Calculated properties

DD-r2SCANH with spin-orbit coupling gives As4 S4 in C2/c a DD-r2SCANH minimum direct gap minus fundamental gap of 0.17 eV.